[r2SCAN+U+rVV10] monoclinic Cl5CoHgTl [C2/c]: shortest Co–Cl bond length = 2.27 Å, shortest Hg–Cl bond length = 2.48 Å, shortest Tl–Cl bond length = 3.15 Å
[r2SCAN] orthorhombic AuGa4PtY2 [Amm2]: distance between nearest gallium atoms = 2.56 Å, shortest Pt–Ga bond length = 2.64 Å, shortest Au–Ga bond length = 2.68 Å, shortest Y–Pt bond length = 2.95 Å, shortest Y–Au bond length = 2.97 Å
[r2SCAN] SnGeF6 [C2/c]: electron effective mass me* at 5° from a = 0.84 m_e, electron effective mass at 5° from c* = 0.96 m_e, electron effective mass along the b axis = 0.97 m_e
[r2SCAN] orthorhombic CsMnSe3Y [Cmcm], (010) facet: surface energy = 0.26 J m-2
[PBEsol] orthorhombic Ag2RbSe2Tl [Pmma]: calculated bandgap = 0.20 eV
[HLE17] orthorhombic In4NSb3 [Amm2]: density of states N(E) averaged over approximately EF ± 0.2 eV = 0.305 states/eV per atom
[r2SCAN with HSE06 band edges] orthorhombic BaP10 [Cmc21], P-site Se (SeP), site 4a: 0 0.19 0.58: no-phonon line energy for hole trapping by the defect in charge state 0 = 1.31 eV, Franck-Condon shift dFC for capture of a hole by a center of charge 0 = 0.64 eV, average vibrational quantum for hole capture by a center of charge 0 = 17 meV, lower limit of the Huang-Rhys parameter for hole capture at q = 0 = 38.8, classical barrier for nonradiative hole capture in charge state 0 = 0.17 eV, emission peak energy for radiative hole capture in charge state 0 = 0.67 eV
[MACE-MPA-0 (machine-learned potential)] tetragonal AlPd2ScSr [I-4m2]: lowest optical-branch frequency at the BZ center (negative for an imaginary mode) = 85.68 cm^-1
[r2SCAN shifted to the HSE06 gap] rhombohedral CrGa3Mg2S8 [R-3m]: refractive index at 589 nm (E ⊥ c) = 2.66, refractive index n in the crystallographic c direction at λ = 589 nm = 2.74
[r2SCAN+U] K3MnF6 [P21/c]: net magnetization = 0.40 Bohr magnetons per atom
[r2SCAN] tetragonal As2Mg [I4122], (211) facet, terminated by half a layer of As, with MgAs beneath and, on the other side, terminated by half a layer of As, with Mg beneath: mean E_surf = 0.71 J m-2, E − E_VBM of occupied surface states = 0.59 eV, offset of the empty surface band minimum below the bulk CBM = 0.45 eV, average tensile surface stress (τ11 + τ22)/2 = 0.4 N/m
[r2SCAN with the RPA's correction] Ruddlesden-Popper Ba2O4Sn, neutral O vacancy (VO): RPA-corrected oxygen vacancy formation energy = 5.10 eV